Calculated properties

Calculations on orthorhombic In1 S3 Sm1 (space group Pmc2₁) with HSE06 (remark: 4f levels left out) yield a computed E_gap of 2.21 eV.
With r2SCAN+rVV10, we obtain for tetragonal MoB(001) with a hexagonal C(0001) overlayer a work per unit area to separate the interface into two free surfaces of 0.43 J/m², a shortest distance across the interface of 3.51 Å and a contact potential difference Φ(C) − Φ(MoB) of -0.24 eV.
With r²SCAN, we obtain for tetragonal Ir1 Se4 Y5 (space group I4/mmm) an interband ε2 averaged over 800–2500 nm of 19.
With r2SCAN+rVV10, we obtain for monoclinic Ag1 As2 Sr2 (space group C2/m) a 4d-projected local density of states at the Fermi level per eV per strontium atom of 0.006, a 4d-projected local density of states at the Fermi level per eV per silver atom of 0.004, a 4s-projected local density of states at the Fermi level per eV per arsenic atom of 0.005 and a 4p-projected local density of states at the Fermi level per eV per arsenic atom of 0.016.
With r²SCAN, we obtain for cubic Al1 Pd1 Ti1 Zn1 (space group F-43m) an average volume per atom of 14.8 Å3/atom.
With HSE03, we obtain for tetragonal Al1 Co3 (space group P4/mmm) a density of states N(E) averaged over approximately EF ± 0.2 eV of 0.283 states/eV per atom, a degree of spin polarisation around EF of -7.95 % and a maximum local spin moment of 2.241 μ_B.
With r2SCAN+rVV10, we obtain for tetragonal Ag1 Pd1 Sb2 Sr1 (space group I-4m2) an electric field gradient (EFG) Vzz at strontium nuclei of -0.27 ×10²¹ V/m², a Sr quadrupolar asymmetry parameter ηQ of 0.00, a size of the Sr NMR quadrupolar coupling CQ of 2.00 MHz, a Sr NQR frequency ν_NQR (highest line) of 0.333 MHz, an electric field gradient (EFG) Vzz at palladium nuclei of -0.93 ×10²¹ V/m² and a Pd quadrupolar asymmetry parameter ηQ of 0.00.
Calculations on O vacancy in Zn3BeO4 (space group Pmn21) (site 4b at 0.22 0.68 0.6) with DD-RSH-CAM (remark: further charges may be stable) yield a charge-state transition level (2+/0) referenced to the VBM of 3.25 eV and a charge-state transition level (2+/0) under the CBM of 1.83 eV.